DFT results

Calculations on tin(II) oxide carbodiimide (Sn2O(CN2)) (space group Pccn) with r2SCAN yield an isochoric heat capacity (50 K) of 33.0 J/(mol K), an isochoric heat capacity (100 K) of 63.6 J/(mol K), an isochoric heat capacity (200 K) of 96.0 J/(mol K), an isochoric heat capacity (298 K) of 112.2 J/(mol K), an isochoric heat capacity (600 K) of 132.0 J/(mol K) and an isochoric heat capacity (1000 K) of 141.0 J/(mol K). With PBEsol+DMFT, we obtain for Ta4Co7Ag (space group R-3m) (-3% uniaxial strain along [1-100], other dimensions held) an electronic heat capacity coefficient γ of 48.66 mJ/(mol K²). With PET-OMAD-S (machine-learned potential), we obtain for Sc2InGaN4 (space group R-3m) a lowest optical phonon at the zone centre (negative if imaginary) of 92.15 cm⁻¹, a mean linear thermal expansion coefficient at 300 K of 9.500 10⁻⁶/K, a thermal expansion coefficient across the c axis at 300 K of 9.912 10⁻⁶/K, a thermal expansion coefficient along the c axis at 300 K of 8.676 10⁻⁶/K, a mean Grüneisen parameter at 300 K of 1.881 and a heat capacity at constant pressure at 300 K of 161.44 J/(mol K). With r2SCAN, we obtain for CaAu$_2$Ga intermetallic (space group R$\bar{3}$m) an energy above hull of 91 meV/atom, a cohesive energy of 3.53 eV/atom, a states at Fermi level of 0.39 per eV per atom, an unenhanced Sommerfeld coefficient of 3.68 mJ/(mol K²), a density of 9.74 g/cm³ and a formation energy with spin-orbit coupling of -0.602 eV/atom. With PET-OMat, harmonic, at constant volume, on a structure that the potential relaxed and DFT didn't, we obtain for NiSc$_2$Se$_5$ (nickel scandium selenide) (space group Cm) a harmonic heat capacity at 298 K by a learned potential of 188.8 J/(mol K). Calculations on Ca$_2$AgAtO$_6$ (space group R3) with r2SCAN yield an energy above hull of 56 meV/atom, a states at Fermi level of 0.06 per eV per atom, an unenhanced Sommerfeld coefficient of 1.4 mJ/(mol K²), a density of 5.71 g/cm³ and a formation energy with spin-orbit coupling of -1.428 eV/atom. With PBEsol+DMFT, we obtain for the (110) face of TaW$_2$Mo intermetallic (space group Fm$\bar{3}$m) (4.5 Å film) an electronic heat capacity coefficient γ of 8.100 mJ/(mol K²). With r2SCAN, we obtain for YSi2 (space group C2/m) a vibrational entropy (50 K) of 4.2 J/(mol K), a vibrational entropy (100 K) of 19.8 J/(mol K), a vibrational entropy (200 K) of 52.2 J/(mol K), a vibrational entropy (298 K) of 77.1 J/(mol K), a vibrational entropy (600 K) of 126.0 J/(mol K) and a vibrational entropy (1000 K) of 163.2 J/(mol K). With r2SCAN, we obtain for Zn$_3$ScGaO$_6$ (zinc scandium gallium oxide) (space group R3m) an isochoric heat capacity (50 K) of 30 J/(mol K), an isochoric heat capacity (100 K) of 85 J/(mol K), an isochoric heat capacity (200 K) of 168 J/(mol K), an isochoric heat capacity (298 K) of 213 J/(mol K), an isochoric heat capacity (600 K) of 256 J/(mol K) and an isochoric heat capacity (1000 K) of 267 J/(mol K). Calculations on CuNi$_4$Se$_8$ (copper nickel selenide) (space group F$\bar{4}$3m) with r2SCAN yield an energy above hull of 12 meV/atom, a cohesive energy of 3.61 eV/atom, a states at Fermi level of 0.57 per eV per atom, an unenhanced Sommerfeld coefficient of 17.6 mJ/(mol K²) and a density of 6.20 g/cm³. With r2SCAN, we obtain for Ag$_2$In$_4$Ga intermetallic (space group C2/m) an energy above hull of 39 meV/atom, a cohesive energy of 2.61 eV/atom, a states at Fermi level of 0.37 per eV per atom, an unenhanced Sommerfeld coefficient of 6.16 mJ/(mol K²) and a density of 7.79 g/cm³. Calculations on LiAgAl$_2$Te$_4$ (lithium silver aluminum telluride) (space group Pc) with harmonic phonons in HSE06 (as a correction to r²SCAN's) yield a ratio of the lowest phonon gap's upper edge to its lower (1 if there is no gap) by HSE06 of 1.88, a zero-point energy by HSE06 of 31.1 meV per atom, a vibrational entropy at 298 K by HSE06 of 305.6 J/(mol K) and a harmonic heat capacity at 298 K by HSE06 of 184.8 J/(mol K). With r2SCAN, we obtain for BaCaAu$_{10}$ intermetallic (space group Pmmm) an energy above hull of 3 meV/atom, a cohesive energy of 3.66 eV/atom, a states at Fermi level of 0.34 per eV per atom, an unenhanced Sommerfeld coefficient of 9.6 mJ/(mol K²), a density of 13.87 g/cm³ and a formation energy with spin-orbit coupling of -0.468 eV/atom. With r2SCAN, we obtain for α-Na2S2 (space group P-62m) an isochoric heat capacity (50 K) of 28.0 J/(mol K), an isochoric heat capacity (100 K) of 62.8 J/(mol K), an isochoric heat capacity (200 K) of 86.0 J/(mol K), an isochoric heat capacity (298 K) of 92.8 J/(mol K), an isochoric heat capacity (600 K) of 98.0 J/(mol K) and an isochoric heat capacity (1000 K) of 99.2 J/(mol K). Calculations on Ni7Ge4 (space group Imm2) with r2SCAN yield an energy above hull of 26 meV/atom, a cohesive energy of 4.61 eV/atom, a states at Fermi level of 0.52 per eV per atom, an unenhanced Sommerfeld coefficient of 13.3 mJ/(mol K²) and a density of 8.80 g/cm³. With r2SCAN, we obtain for LaPd$_3$Ga$_9$ intermetallic (space group C2/m) an energy above hull of 112 meV/atom, a cohesive energy of 3.67 eV/atom, a states at Fermi level of 0.33 per eV per atom, an unenhanced Sommerfeld coefficient of 10.3 mJ/(mol K²) and a density of 8.12 g/cm³. Calculations on MoNi4 (space group I4/m) with r2SCAN yield a vibrational entropy (50 K) of 5.5 J/(mol K), a vibrational entropy (100 K) of 33.5 J/(mol K), a vibrational entropy (200 K) of 94.0 J/(mol K), a vibrational entropy (298 K) of 138.0 J/(mol K), a vibrational entropy (600 K) of 221.5 J/(mol K) and a vibrational entropy (1000 K) of 284.5 J/(mol K). With r2SCAN, we obtain for VW$_3$B$_4$ (vanadium tungsten boride) (space group Pmm2) an energy above hull of 7 meV/atom, a cohesive energy of 7.20 eV/atom, a states at Fermi level of 0.41 per eV per atom, an unenhanced Sommerfeld coefficient of 7.76 mJ/(mol K²), a density of 13.38 g/cm³ and a formation energy with spin-orbit coupling of -0.515 eV/atom. Calculations on Cu2HgSnTe2S2 (space group Fmm2) with r²SCAN+rVV10 yield a vibrational entropy (50 K) of 64.0 J/(mol K), a vibrational entropy (100 K) of 141.6 J/(mol K), a vibrational entropy (200 K) of 254.4 J/(mol K), a vibrational entropy (298 K) of 328.0 J/(mol K), a vibrational entropy (600 K) of 464.0 J/(mol K) and a vibrational entropy (1000 K) of 564.8 J/(mol K). Calculations on La$_2$Co$_3$RuSi$_4$ (lanthanum cobalt ruthenium silicide) (space group P$\bar{4}$m2) with r2SCAN yield an energy above hull of 6 meV/atom, a cohesive energy of 5.42 eV/atom, a states at Fermi level of 0.59 per eV per atom, an unenhanced Sommerfeld coefficient of 13.8 mJ/(mol K²) and a density of 6.67 g/cm³. With PBEsol+DMFT, we obtain for Zr$_2$NbN$_3$ (zirconium niobium nitride) (space group Immm) an electronic heat capacity coefficient γ of 5.076 mJ/(mol K²). With r²SCAN+rVV10, we obtain for La4AsSe3 (space group Pm-3m) an energy above hull of 0.0 meV/atom, a cohesive energy of 5.71 eV/atom, a states at Fermi level of 0.49 per eV per atom, an unenhanced Sommerfeld coefficient of 9.20 mJ/(mol K²) and a density of 6.34 g/cm³. Calculations on Ag$_3$CuS$_2$ (silver copper sulfide) (space group I4$_1$/a) with r2SCAN yield an isochoric heat capacity (50 K) of 75.6 J/(mol K), an isochoric heat capacity (100 K) of 107.4 J/(mol K), an isochoric heat capacity (200 K) of 133.8 J/(mol K), an isochoric heat capacity (298 K) of 141.6 J/(mol K), an isochoric heat capacity (600 K) of 147.6 J/(mol K) and an isochoric heat capacity (1000 K) of 148.8 J/(mol K). Calculations on La$_2$CoRu intermetallic (space group P2$_1$/m) with r2SCAN yield an energy above hull of 165 meV/atom, a cohesive energy of 4.80 eV/atom, a states at Fermi level of 0.67 per eV per atom, an unenhanced Sommerfeld coefficient of 6.36 mJ/(mol K²) and a density of 7.33 g/cm³. Calculations on Ba$_3$TiSn$_2$O$_9$ (barium titanium tin oxide) (space group P$\bar{3}$m1) with r2SCAN yield an isochoric heat capacity (50 K) of 54 J/(mol K), an isochoric heat capacity (100 K) of 146 J/(mol K), an isochoric heat capacity (200 K) of 256 J/(mol K), an isochoric heat capacity (298 K) of 308 J/(mol K), an isochoric heat capacity (600 K) of 354 J/(mol K) and an isochoric heat capacity (1000 K) of 366 J/(mol K). With r2SCAN, we obtain for lanthanum dicyanamide (LaC6N9) (space group Cmcm) a vibrational entropy (50 K) of 34 J/(mol K), a vibrational entropy (100 K) of 102 J/(mol K), a vibrational entropy (200 K) of 222 J/(mol K), a vibrational entropy (298 K) of 314 J/(mol K), a vibrational entropy (600 K) of 512 J/(mol K) and a vibrational entropy (1000 K) of 685 J/(mol K). With PBEsol+DMFT, we obtain for Ru$_3$PtAl$_4$ intermetallic (space group R$\bar{3}$m) an electronic heat capacity coefficient γ of 5.744 mJ/(mol K²). With r2SCAN, we obtain for CaMgRh2Ge2 (space group P4mm) an energy above hull of 71 meV/atom, a cohesive energy of 4.43 eV/atom, a states at Fermi level of 0.42 per eV per atom, an unenhanced Sommerfeld coefficient of 5.88 mJ/(mol K²) and a density of 6.11 g/cm³. With r2SCAN, we obtain for HfZr$_3$Sb$_2$As$_2$ (space group P3m1) an energy above hull of 0.0 meV/atom, a cohesive energy of 5.37 eV/atom, a states at Fermi level of 0.27 per eV per atom, an unenhanced Sommerfeld coefficient of 5.04 mJ/(mol K²), a density of 7.90 g/cm³ and a formation energy with spin-orbit coupling of -1.086 eV/atom. Calculations on Y$_5$N (yttrium nitride) (space group R$\bar{3}$m) with r2SCAN yield an isochoric heat capacity (50 K) of 51.0 J/(mol K), an isochoric heat capacity (100 K) of 99.6 J/(mol K), an isochoric heat capacity (200 K) of 131.4 J/(mol K), an isochoric heat capacity (298 K) of 140.4 J/(mol K), an isochoric heat capacity (600 K) of 147.0 J/(mol K) and an isochoric heat capacity (1000 K) of 148.8 J/(mol K). With r²SCAN+rVV10, we obtain for Cr2Se3S (space group P3m1) a vibrational entropy (50 K) of 13.8 J/(mol K), a vibrational entropy (100 K) of 51.0 J/(mol K), a vibrational entropy (200 K) of 121.2 J/(mol K), a vibrational entropy (298 K) of 173.4 J/(mol K), a vibrational entropy (600 K) of 272.4 J/(mol K) and a vibrational entropy (1000 K) of 348.0 J/(mol K). With r2SCAN, we obtain for Cu$_5$Au$_6$Zn intermetallic (space group P2/m) an energy above hull of 0.0 meV/atom, a cohesive energy of 3.54 eV/atom, a states at Fermi level of 0.29 per eV per atom, an unenhanced Sommerfeld coefficient of 8.2 mJ/(mol K²), a density of 14.73 g/cm³ and a formation energy with spin-orbit coupling of -0.101 eV/atom.